{"formula": "rhombohedral lithium zirconium phosphate", "xc": "r²SCAN shifted to the HSE06 gap", "RI (long-wavelength limit)": 1.66, "electronic dielectric constant": 2.77, "index of refraction at 589 nm": 1.68, "double refraction at long wavelengths": 0.010, "589 nm birefringence": 0.010, "Abbe value": 50}
{"formula": "ZnIn2SeS3", "sg": "Cm", "xc": "PBEsol", "remark": "doubtful", "direction-averaged optical dielectric constant": 6.835, "n∞ (orientational average)": 2.614}
{"formula": "Eu4Bi2O", "sg": "I4/mmm", "xc": "r²SCAN+rVV10", "ρ × λ (worst axis) [×10⁻¹⁶ Ω m²]": 444, "spin polarisation of the current [%]": 100}
{"formula": "amorphous Zr46Sc22Hf18Al14 oxide", "xc": "r²SCAN+rVV10", "remark": "a learned potential made the glass; this method failed its lab check; its conductivities tend to be low", "Allen-Feldman thermal conductivity at 300 K [W/mK]": 0.986, "thermal diffusivity at 300 K [mm²/s]": 0.391}
{"formula": "Mg2Ag5Ga4", "sg": "P-1", "xc": "r2SCAN", "Drude plasma frequency [eV]": 5.28, "square root of the mean-square Fermi velocity [×10⁵ m/s]": 8.86, "interconnect figure of merit ρλ [×10⁻¹⁶ Ω m²]": 16.6, "ħω_p,min [eV]": 4.66, "largest principal value of ωp [eV]": 5.77, "ρλ product along the best axis [×10⁻¹⁶ Ω m²]": 14.3}
{"formula": "Ti2S3Se", "sg": "P-3m1", "xc": "r2SCAN", "density of electronic states g(E) within roughly 0.4 eV on either side of the Fermi level [states/eV per atom]": 0.193}
{"formula": "ordered SrPt3Sn0.5Si0.5", "sg": "C2/m", "xc": "r2SCAN", "Re(ε) at 633 nm": -0.97, "imaginary part of the relative permittivity at 633 nm": 19}
{"formula": "KNi2P2", "sg": "C2/m", "xc": "r2SCAN", "Drude plasma frequency [eV]": 3.27, "square root of the mean-square Fermi velocity [×10⁵ m/s]": 5.30, "interconnect figure of merit ρλ [×10⁻¹⁶ Ω m²]": 24.6, "ħω_p,min [eV]": 0.53, "largest principal value of ωp [eV]": 4.44, "ρλ product along the best axis [×10⁻¹⁶ Ω m²]": 13.5}